Simulation summary

BaAg$_{2}$As$_{2}$ [I4/mmm, tetragonal] was studied in DFT (r2SCAN) (remark: has imaginary modes), where its largest imaginary phonon frequency equals -31 cm-1 and its highest lattice vibrational frequency equals 181 cm-1.

Rb$_{3}$TlF$_{6}$ [I4/mmm, tetragonal] was studied in DFT (r2SCAN) (remark: has imaginary modes), where its largest imaginary phonon frequency equals -118 cm-1 and its highest lattice vibrational frequency equals 493 cm-1.

Within DFT (r2SCAN), Ca$_{5}$Nb$_{4}$O$_{15}$ [P-3m1, trigonal] (remark: has imaginary modes) is found to have a largest imaginary phonon frequency of -206 cm-1 and a highest lattice vibrational frequency of 913 cm-1.

Within DFT (r2SCAN), Ba$_{2}$SrV$_{2}$O$_{8}$ [R3m, rhombohedral] (remark: has imaginary modes) is found to have a largest imaginary phonon frequency of -110 cm-1, a highest lattice vibrational frequency of 935 cm-1 and a highest longitudinal-optic mode frequency at the Brillouin zone centre of 935 cm-1.

FrBa$_{2}$Nb$_{3}$O$_{10}$ [P4/mmm, tetragonal] was studied in DFT (r2SCAN) (remark: has imaginary modes), where its largest imaginary phonon frequency equals -48 cm-1 and its highest lattice vibrational frequency equals 949 cm-1.